DFT results

ZnBeTe2 [Pna2_1, orthorhombic] was studied in HSE06, where its net magnetic moment equals 0.00 μB per formula unit.

PdGe23N32 [R-3m] was studied in r2SCANh, where its magnetic moment equals 0.00 μB/formula unit.

Within r2SCAN+rVV10, strontium azide (Sr(N3)2) [I422, tetragonal] is found to have a net magnetic moment of 0.00 μB per formula unit.

Li2CoS2 [F-43m, cubic] was studied in r²SCAN, where its total magnetic moment equals 0.00 μB per formula unit.

Within r²SCAN, lithium carbodiimide (Li2CN2) [P6_3/mmc, hexagonal] is found to have a total spin moment of 0.00 μB/formula unit.

Within r²SCAN, CaCu5-type ThNi5 is found to have a magnetic moment per formula unit of 1.35 μB.

Fe2PtNi9 [Cmmm, orthorhombic] was studied in LDA (remark: another spin order may be lower), where its magnetic moment equals 11.12 μB/formula unit.

Within r²SCAN, copper(II) tantalate (CuTa2O6) [P-1, triclinic] (remark: other calculations of this phase find no net moment) is found to have a magnetic moment of 1.00 μB per formula unit.

Within r²SCAN, MgCu4Sn [F-43m, cubic] is found to have a magnetic moment of 0.00 μB/formula unit.

Ti5Zn2Al [P4/mmm, tetragonal] was studied in r²SCAN (remark: the magnetic order is undecided), where its total magnetic moment per formula unit equals 0.00 μB.

ScZr [Pmmn, orthorhombic] was studied in r²SCAN, where its net moment equals 0.00 μB/formula unit.

CaSc4Rh5 [P4/mmm, tetragonal] was studied in r²SCAN, where its magnetic moment equals 0.00 μB per formula unit.

Within r²SCAN, L10 TiIr is found to have a net moment per formula unit of 0.00 μB.

Within r²SCAN, Si7B6O23 [R3] is found to have a magnetic moment of 0.00 μB/formula unit.

LuCo3B2 [P6/mmm, hexagonal] was studied in r2SCAN0, where its magnetic moment equals 0.93 μB/formula unit.

Bi2CrSbS6 [P2_1/c, monoclinic] was studied in r2SCAN+rVV10 (remark: the magnetic order is undecided), where its magnetic moment equals 3.0 μB per formula unit.